First-principles data

When MnZn$_{12}$ (space group #204) (with the lattice vectors of MnAl$_{12}$) is calculated with DFT-HSE06, the theoretical energy band gap is 0.0 eV.

We ran r²SCAN+rVV10 on MnTi$_2$S$_6$ (space group #12) and found that its ratio of bulk to shear moduli (K/G) is 1.95, its speed of longitudinal sound waves is 4.46 km/s, its shear wave velocity is 2.46 km/s, its Debye sound velocity v$_D$ is 2.74 km/s, its T$_{Debye}$ is 303 K and its minimal lattice thermal conductivity (k$_{min}$) is 0.72 W/m-K.

When Co at the Sn position in SnHgCu2SeS3 (space group Cm, #8) (at the allowed chemical potentials that minimize its formation energy) is calculated with r²SCAN with HSE06 band edges, the defect formation enthalpy with the Fermi energy at midgap is 0.99 eV.

We ran DFT-r2SCAN on La$_2$Pd$_2$Pt (space group #71) and found that its real part ε$_1$ of the complex permittivity for 633 nm light is 1.9 and its ε″(633 nm) is 14.

When shandite Co$_3$InSnS$_2$ is calculated with DFT-r2SCAN, the Fröhlich effective mass for holes is 1.0 m₀ and the Fröhlich effective mass for electrons is 3.1 m₀.

We ran r²SCAN+rVV10 on CsRbH$_2$Cl$_4$ (space group #97) and found that its volume per atom is 27 A^3/atom.

When the (001) surface of KRuO4 (space group I41/a) (12.6 Å film) is calculated with DFT-r2SCAN, the mean nearest-neighbour (NN) spacing is 1.899 Å, the slab thickness d between the centres of the outermost atoms is 11.29 Å and the minimum interatomic distance is 1.717 Å.

We ran r²SCAN+U on Pu(OH)$_2$Br (space group #11) and found that its number of electrons in occupied 6d states per Pu atom is 1.2, its mean energy of the filled plutonium 6d states measured from the valence band edge is -4.53 eV, its number of electrons in occupied 5f states per Pu atom is 5.2, its mean energy of the filled plutonium 5f states measured from the valence band edge is -0.69 eV, its number of electrons in occupied 2p states per O atom is 4.9 and its mean energy of the filled oxygen 2p states measured from the valence band edge is -4.71 eV.